crystal	symmetry	system	method	result
Al2Ga2Eu	I4/mmm	-	r2SCAN	elongation of the Wulff shape 1.01; equilibrium crystal shape (ECS) flatness 1; surface area fraction of the dominant form on the equilibrium crystal shape 55 %; mean surface energy of the equilibrium morphology 0.86 J/m^2; formation energy ΔE_f for a 5 nm crystallite -0.350 eV/atom; sphericity of the Wulff shape 0.94
AgCrSe2	R3m	transition: Curie	r²SCAN fit to orders	Curie-Weiss temperature from energy mapping 313 K; spin-wave bandwidth (total-energy mapping method) 89 meV; spin wave stiffness coefficient from exchange constants fitted to spin configurations 80 meV Å²
Bi2Na4Te	P4/mmm	-	optB86b-vdW	formation energy from the elements -0.54 eV/atom
Sn2GaNb5	I4/mcm	-	r2SCAN	density 8.73 g/cm^3; signed distance to the hull of all other phases (positive above) -30 meV/atom; atomisation energy per atom 5.50 eV/atom; DOS at E_F 0.55 per eV per atom